{"compound": "Al3CuPt4Y2", "space_group": "P-4m2", "method": "r2SCAN meta-GGA", "plasma energy ħω_p [eV]": 4.14, "rms Fermi velocity ⟨v_F²⟩^(1/2) [×10⁵ m/s]": 5.29, "λ × ρ0 [×10⁻¹⁶ Ω m²]": 16.0, "smallest principal plasma frequency [eV]": 3.08, "plasma frequency along the direction where it is highest [eV]": 4.58, "ρ0λ along the best axis [×10⁻¹⁶ Ω m²]": 12.6}
{"compound": "Ge3MoO6", "space_group": "P312", "method": "r2SCAN+U", "average volume per atom [Å^3/atom]": 14}
{"compound": "CrGeF4", "space_group": "C2/c", "system": "at 3 GPa", "method": "HISS", "largest atomic spin magnetic moment [μB]": 3.321}
{"compound": "ZrNiAs", "space_group": "P63/mmc", "method": "r2SCAN meta-GGA", "absorptance averaged over the solar spectrum in the opaque limit [%]": 48, "visible light transmittance of a 10 nm film [%]": 23, "spectral extent of optical hyperbolicity [eV]": 0.00, "average interband dielectric loss factor ε″ over the 800–2500 nm band": 37}
{"compound": "PuP2H8Cl6", "space_group": "Fm-3m", "method": "r2SCAN+rVV10", "electron occupation of the 6d subshell per plutonium atom": 2.2, "electron occupation of the 5f subshell per plutonium atom": 5.0, "centre of gravity of the occupied Pu 5f states with respect to the top of the valence band [eV]": -0.93, "electron occupation of the 3p subshell per phosphorus atom": 3.1, "centre of gravity of the occupied P 3p states with respect to the top of the valence band [eV]": -6.05, "electron occupation of the 1s subshell per hydrogen atom": 0.7}
{"compound": "Mg3Cd2HgSe6", "space_group": "P3m1", "system": "at 8 GPa", "method": "ωB97X", "calculated smallest valence-to-conduction band gap at the same k-point [eV]": 6.337}
{"compound": "C15 Al2Sc", "space_group": "Fd-3m", "system": "Cd_Al center, 1 out of 16", "method": "r2SCAN meta-GGA", "cell parameter a [Å]": 7.586, "⟨d⟩ from the doped site to its 6 NNs [Å]": 2.710, "lattice volume change on a per-atom basis [%]": 1.217}
{"compound": "Ga2AgSrGe", "space_group": "Imm2", "method": "r2SCAN meta-GGA", "DOS at the Fermi level [per eV per atom]": 0.23}
{"compound": "ordered Rb1.5K0.5CuAs", "space_group": "Pm", "system": "constrained to the Rb3KCu2P2 lattice", "method": "DFT (PBEsol)", "calculated energy gap [eV]": 1.1}
{"compound": "MnNiSe2", "space_group": "P-3m1", "method": "r2SCAN meta-GGA", "average atomic basin volume of nickel from Bader analysis [Å³]": 11.4, "average atomic basin volume of manganese from Bader analysis [Å³]": 11.6, "average atomic basin volume of selenium from Bader analysis [Å³]": 24.1}
{"compound": "Y2SiI2", "space_group": "R-3m", "method": "r2SCAN+rVV10", "energy above the convex hull [meV per atom]": 0.0, "cohesive energy [eV per atom]": 4.63, "ρ [g/cm^3]": 4.73, "ΔHf (incl. SOC) [eV per atom]": -1.340}
{"compound": "CoLi2GeS4", "space_group": "Pc", "system": "at a temperature of 600 K", "method": "r2SCAN meta-GGA", "intragranular κ_lat along the a axis (grain size 100 nm) [W m-1 K-1]": 3.2, "grain-interior phonon thermal conductivity parallel to b at 100 nm grain size [W m-1 K-1]": 2.7, "intragranular κ_lat along the c axis (grain size 100 nm) [W m-1 K-1]": 2.9}
{"compound": "TiAl2", "space_group": "Cmmm", "method": "r2SCAN meta-GGA", "e-ph coupling constant": 0.178, "electron mean free path λ (300 K) [nm]": 12.30}
{"compound": "FeAsO4", "space_group": "Imma", "method": "r2SCAN+U", "remark": "without LO-TO splitting", "highest Γ-point phonon frequency [cm⁻¹]": 937}
{"compound": "SnCl2F", "space_group": "I4/mmm", "system": "4 GPa", "method": "r2SCAN meta-GGA", "average volume per atom [Å^3/atom]": 27}
{"compound": "Ca2TiWO6", "space_group": "P21/c", "method": "r2SCAN+U", "magnitude of e²qQ/h at the Ti site [MHz]": 18.4, "max. NQR freq. (Ti) [MHz]": 3.85, "principal EFG component Vzz at the W site [×10²¹ V/m²]": -18.9, "electric field gradient asymmetry η at the tungsten nucleus": 0.23}
{"compound": "NiMg2SrF8", "space_group": "Cmmm", "method": "r2SCAN+U", "incompressibility [GPa]": 93}
{"compound": "TiBaN2", "space_group": "P4/nmm", "method": "r2SCAN meta-GGA", "average volume per atom [Å^3/atom]": 16}
{"compound": "Cs2Pa2PuTe6", "space_group": "C2/m", "method": "r2SCAN+rVV10", "electronic density of states N(EF) with SO coupling [per eV per atom]": 0.64}
{"compound": "Ag (100) (Fm-3m) on a SrZn2As2 (10-11) (P-3m1) substrate", "method": "r2SCAN+rVV10", "d_min (film–substrate) [Å]": 2.57, "interface dipole [eV]": 0.888}
{"compound": "PtCa6P2", "space_group": "P-62m", "method": "r2SCAN+rVV10", "magnetic moment [μB/atom]": 0.1}
{"compound": "LiMnPO4", "space_group": "Pnma", "method": "revPBE", "static dielectric constant κ": 15}
{"compound": "C13H13ClN2OS", "space_group": "P-1", "method": "r2SCAN+rVV10", "energy above the convex hull [meV per atom]": 219, "cohesive energy [eV per atom]": 4.88, "ρ [g/cm^3]": 1.43}
{"compound": "LaRuIrGa2", "space_group": "I-4m2", "method": "r2SCAN meta-GGA", "principal EFG component Vzz at the La site [×10²¹ V/m²]": -16.1, "electric field gradient asymmetry η at the lanthanum nucleus": 0.00, "magnitude of e²qQ/h at the La site [MHz]": 80.4, "max. NQR freq. (La) [MHz]": 17.2, "principal EFG component Vzz at the Ru site [×10²¹ V/m²]": 8.83, "electric field gradient asymmetry η at the ruthenium nucleus": 0.00}